Simulation summary

compound; space group; method; result
tetragonal Sc2TeN; P4/mmm; r²SCAN-L; "volume of the conventional unit cell 75.91 Å³; number of formula units Z 1"
rhombohedral Ni3MgH6; R3; r2SCAN; "cell volume (hexagonal axes) 202.5 Å³; number of formula units Z 3; volume per atom 6.750 Å³"
tetragonal Ti2GaGeTe2; P-4m2; r2SCAN; "unit-cell volume 116.6 Å³; number of atoms in the cell 6"
monoclinic Mo2W2BP; P21; PET-MAD-S 1.6 (machine-learned potential); unit-cell volume (12 atoms) 168.4 Å³
orthorhombic Fe3CoN4; Fmm2; r2SCAN; cell volume (Z = 4) 298.3 Å³
monoclinic AlCu2Pt; C2/m; PET-OMat-S (machine-learned potential); "unit cell volume 107.0 Å³; number of atoms in the cell 8"
Hf2IrPd; C2/m; SevenNet-0 (machine-learned potential); "cell volume 297.6 Å³; number of formula units Z 4"
tetragonal Nb2TaCa4LiO12; I4/mmm; r2SCAN; "volume of the conventional unit cell 499.4 Å³; number of atoms in the cell 40; volume per atom 12.49 Å³"
zinc-blende ZnSe; F-43m; MACE-MPA-0 (machine-learned potential); "volume of the unit cell 189.9 Å³; number of formula units Z 4; volume per atom 23.74 Å³"
tetragonal Ir4Ni3; I4/mmm; MACE-MPA-0 (machine-learned potential); "conventional cell volume 184.3 Å³; number of atoms in the cell 14; volume per atom 13.17 Å³"
cubic In2SrO4; Fd-3m; PBE; "unit cell volume 877.0 Å³; number of atoms in the cell 56; volume per atom 15.66 Å³"
ScTe3; Cmcm; r2SCAN; conventional cell volume (16 atoms) 461.9 Å³
MgPb2SnTe4; P2/m; PBEsol; "unit-cell volume 247.7 Å³; number of formula units Z 1"
monoclinic SiSe2; P21/c; r²SCAN+rVV10; "volume of the unit cell 319.0 Å³; number of atoms in the cell 12"
tetragonal AlCu; P4/mmm; PBE; "cell volume 26.89 Å³; number of atoms in the cell 2; volume per atom 13.45 Å³"
rhombohedral CsAsF6; R-3; SevenNet-l3i5 (machine-learned potential); cell volume (hexagonal axes, Z = 3) 463.0 Å³